Compound  Space group  Case  Theory  Result  observed
Ti3CN2  P-3m1  -  PBEsol  formation energy per atom -1.64 eV atom⁻¹  -
rock-salt BaSe  Fm-3m  -  r2SCAN+rVV10  indirect-exciton binding energy Eb with phonon screening included 0.0669 eV; binding energy of the lowest excitonic state corrected for screening by lattice polarisation 0.0669 eV; radius of the lowest-energy exciton including ionic screening 11.7 Å; relative decrease in exciton binding energy from phonon screening (lowest exciton, direct or indirect) 52 %; energy below which phonons contribute 90% of the ionic screening 22 meV  -
BN2Na2Rb  Immm  -  r2SCAN  V/N 16.1 Å3/atom  -
Y2NiAl4Ge2  I4/mmm  -  r2SCAN  density 4.93 g/cm3; E_compound − E_competing phases -17 meV per atom; energy of cohesion 4.58 eV atom⁻¹; N(EF) 0.33 per eV per atom  -
BaSc2Te4  Pnma  -  r2SCAN+rVV10  electron Fröhlich coupling constant α 0.90; Fröhlich polaron binding energy for electrons 23.3 meV; hole Fröhlich coupling constant α 0.87; hole Fröhlich polaron binding energy E_pol 23.0 meV; mean longitudinal optical phonon energy ħω_LO 26 meV; ε_static (polaron model input) 18.1  -
layered hexagonal AlN  P63/mmc  +1.5% biaxial strain in the (10-10) plane, other dimensions held  PBE  E(ε) − E(0) 6.019 meV per atom; half-trace of the in-plane stress tensor (compression negative) 6.264 GPa  -
zinc-blende AlAs  F-43m  +1% uniaxial strain along [111], other dimensions held  PBEsol  calculated direct band gap 1.789 eV  unstrained AlAs (zincblende, F-43m): smallest direct gap = 3.14 eV (300 K, transmission)
AlAs2In2P  I-4m2  -  PBE  formation energy per atom -0.32 eV atom⁻¹  -
PdNiSi2  P21/m  -  PBEsol  shortest interatomic contact 2.272 Å  -
Ruddlesden-Popper Ba2O4Sn  -  external pressure of 4.5 GPa  WC  mh* (harmonic average over directions) 1.515 m₀  -
rock-salt TiC  Fm-3m  -0.8% biaxial strain in the (001) plane  PBEsol  ρλ figure of merit for c-axis transport 22.58 10⁻¹⁶ Ω m²; E(ε) − E(0) 2.450 meV per atom; half-trace of the in-plane stress tensor (compression negative) -5.143 GPa  -
Li2N2OTi2  R3m  -  r2SCAN  density 4.11 g/cm3; E_compound − E_competing phases 160 meV per atom; energy of cohesion 5.36 eV atom⁻¹; N(EF) 0.29 per eV per atom  -
B2GaP3  I-4m2  -  PBEsol  V/N 14.1 Å3/atom  -
O3Yb2  R-3c  -  the free ion's multiplets  effective paramagnetic moment μ_eff of the isolated f-electron ion at 300 K 4.5 Bohr magnetons  -
AlAs2In2N  I-4m2  -  PET-OMAD-S (machine-learned potential)  lowest optical-branch frequency at the BZ center (negative for an imaginary mode) 62.80 cm⁻¹  -
CsLaTe2  R-3m  -  r2SCAN+rVV10  magnetic moment per atom 0.00 μ_B/atom  -
Hg2ScAlF6  Fm-3m  -  r2SCAN  density 7.25 g/cm3; E_compound − E_competing phases 415 meV per atom; energy of cohesion 4.22 eV atom⁻¹  -
zinc-blende AlSb  -  (110) plane strained biaxially by +3%, remaining dimensions unchanged  PBEsol  average nearest-neighbor distance ⟨dNN⟩ 2.706 Å; shortest Al–neighbor distance in the first coordination shell 2.706 Å; largest Al–ligand distance in the first coordination shell 2.732 Å  -
SrAu5  P6/mmm  -  PBEsol with the coupling to phonons  electronic specific heat coefficient γ 5.78 mJ/(mol K²)  -
Ge2MnNaZn  P4/nmm  -  r2SCAN, from the Fermi surface  average plasma frequency ωp 4.46 eV  -
AlCTi2 MAX phase  -  -  PBEsol  V/N 13.6 Å3/atom  -
PtScSn  Pnma  -  r2SCAN  density 9.99 g/cm3; energy of cohesion 5.35 eV atom⁻¹; N(EF) 0.45 per eV per atom  -
ordered Ge0.25Si0.75  P-4m2  -  PBEsol  bulk modulus K 88 GPa  -
Cu2HfTa  P-6m2  -  PBEsol  lowest optical-branch frequency at the BZ center (negative for an imaginary mode) 47.80 cm⁻¹  -